Calculated properties

Task: estimate the DFT-PBEsol result for ordered Cs0.5Rb0.5ZnAs in P-3m1.
Answer: bulk modulus B 34 GPa

Task: estimate the DFT-r2SCAN result for intermetallic PtAu3 in R-3m.
Answer: bulk modulus B 181 GPa

Q: What does DFT-r2SCAN give for bcc Ta?
A: The bulk modulus B is 204 GPa.
Experiment gives Ta (Im-3m) a bulk modulus of 200 GPa (298 K, isothermal).

Q: What does DFT-r2SCAN give for Sc2PO in R-3m?
A: The bulk modulus B is 130 GPa.

Task: estimate the r2SCAN+D4 result for pilsenite (Bi4Te3).
Answer: bulk modulus B 34 GPa

Q: What does DFT-r2SCAN give for intermetallic Sc11Ir4 in Fm-3m?
A: The bulk modulus B is 107 GPa.

Task: estimate the DFT-r2SCAN result for Ca2Mo3As3 (calcium molybdenum arsenide) in P-6m2.
Answer: bulk modulus B 79 GPa

Q: What does DFT-r2SCAN give for Nb2Co2GaSb (niobium cobalt gallium antimonide) in I-42d?
A: The bulk modulus B is 177 GPa.